DFT results

Ga3CoY (Pnma) by r²SCAN → states at the Fermi level 0.43 per eV per atom
Cu2SiSe4 (I-42m) by HSE06 → calculated band gap 0.00 eV